Simulation summary

Q: What does PBE give for LaCrGe3 in P63/mmc?
A: The density is 7.06 g/cm³, the energy above competing phases is -6 meV/atom, the cohesive energy is 4.36 eV/atom and the states at Fermi level is 0.43 per eV per atom.

Task: estimate the PBE result for H in a dilute Ir–Pd alloy (100 ppm Pd) at 490 °C.
Answer: migration barrier 0.453 eV and trap's binding energy 0.179 eV